Calculated properties

Task: estimate the a hydrogen-like model (on r²SCAN's band mass) result for aluminum at the zinc position (Al_Zn) in zinc(II) hydroxide (space group P212121, no. 19) (remark: a hydrogen-like estimate).
Answer: defect's donor level by HSE06, below the conduction-band bottom 0.23 eV and defect's deepest level by HSE06, from the nearer band edge 0.23 eV

Task: estimate the the study of a defect in HSE06 (with r²SCAN's lattice and size correction) result for iron at the zinc position (Fe_Zn) in Al2ZnGeN4 (space group I-42m, no. 121).
Answer: defect's donor level by HSE06, below the conduction-band bottom 2.31 eV and defect's deepest level by HSE06, from the nearer band edge 1.94 eV